First-principles data

indium gallium selenide (InGaSe3) (Cm), bands: hse06, direction: fastest, kelvin: 300, field: 100, length: 50 by ensemble Monte Carlo (on r2SCAN's valleys corrected by HSE06) → average electron velocity over the first 50 nm at 100 kV/cm 3.11 10⁷ cm/s, Monte Carlo electron mobility along the field 660 cm²/(V s)
MgZnGe2As4 (I-4), bands: hse06, direction: fastest, kelvin: 300, field: 100, length: 50, height: 0.42 by ensemble Monte Carlo (on r2SCAN's valleys corrected by HSE06, with an input set by hand) (remark: with an input chosen by hand) → average electron velocity over the first 50 nm at 100 kV/cm 4.81 10⁷ cm/s, Monte Carlo electron mobility along the field 6900 cm²/(V s)